First-principles data

NbKSeBr4 in C2 by r²SCAN+rVV10 → depth of the polar well 56.7 meV per atom, barrier to reversing the polarisation 56.7 meV per atom
Ti2AlC MAX phase in P63/mmc, -0.75% biaxial strain in the (0001) plane by PBEsol → density of states within about 0.2 eV of the Fermi level 0.350 states/eV per atom, energy relative to the unstrained cell 1.753 meV/atom, mean in-plane stress, positive in tension -2.733 GPa
Li2Ti2O5 in C2/m by r2SCAN → density 3.55 g/cm³, energy above competing phases 26 meV/atom, cohesive energy 5.97 eV/atom; vs observed: Li2Ti2O5 (cubic): density 3.5 g/cm³
Rh3VRb2As4 in Cmme by r²SCAN+rVV10 → volume 22.6 Å³ per atom
Al2GaInZn in I4mm by r2SCAN → formation energy 0.07 eV per atom
In3PAsSb in P3m1 by PET-OMat-S (machine-learned potential) → elastic constant C44 19.03 GPa
Lu4Ca3O9 in C2/m by r2SCAN → volume 13.4 Å³ per atom
BaCu in R-3m by r²SCAN+rVV10 → magnetic moment 0.00 μB per atom
defect chalcopyrite ZnGa2Se4 in I-4 by an optimally tuned hybrid with spin-orbit coupling → theoretical band gap 2.79 eV; vs observed: band gap 2.2 eV (defect chalcopyrite, 298 K, approximate)
Ga2Zn2Er in I4/mmm by PBEsol, Reuss's bound at 300 K → Reuss bulk modulus at 300 K by PBEsol 85.1 GPa
manganese trifluoride (MnF3) in Pm-3m by PBE → largest atomic moment 3.33 μB, magnetisation 0.81 T, size of the spin polarisation at Fermi level 100 %, lead of parallel spins over the best other order 68 meV per magnetic atom; vs observed: MnF3 (monoclinic, C2/c): ordered moment 4 μB (for Mn, neutron diffraction)
NpBa2NaO6 in Fm-3m by r2SCAN → theoretical least direct gap 1.35 eV
InNbNi2 in Fm-3m by r2SCAN → density 9.33 g/cm³, cohesive energy 4.74 eV/atom, states at Fermi level 0.54 per eV per atom
SrLiP in P4/nmm by r2SCAN → volume 21.8 Å³ per atom
magnesium thioaluminate (MgAl2S4) in I-4 by r2SCAN → formation energy -1.40 eV per atom
calcium silicon nitride (CaSiN2) in P212121 by HSE06 → theoretical band gap 5.36 eV; vs observed: CaSiN2 (orthorhombic, Pbca): optical gap 4.16 eV (powder, diffuse reflection spectrum)
NaCs3Cl4 in Pm-3m by PBEsol → formation energy -1.88 eV per atom
LuTaO4 in P21 by r2SCAN → density 9.99 g/cm³, cohesive energy 7.36 eV/atom; vs observed: LuTaO4 (phase not stated): density 9.75 g/cm³
Nb2PbCCl2 in P-3m1 by PBEsol → volume 19.5 Å³ per atom
CdPtSc in Cmcm by r2SCAN → volume 18.9 Å³ per atom
GaAlSc8N10 in P-1 by PBE → hole mass (harmonic mean over directions) 0.410 m_e, energy of mixing from Sc4AlN5 and Sc4GaN5 in the C2/m structure 0.321 meV/atom
GaIn3Te4, freestanding sheet by MS2 (remark: doubtful) → electron affinity 3.92 eV
titanite-type CaGe2O5 in C2/c by r2SCAN → density 4.83 g/cm³, energy above competing phases -10 meV/atom, cohesive energy 5.29 eV/atom; vs observed: CaGe2O5 (phase not stated): density 4.86 g/cm³
MoTaN2 in P-6m2 by PBEsol → lowest optical phonon at the zone centre (negative if imaginary) 156.8 cm⁻¹, electrons' mean free path at 300 K 3.162 nm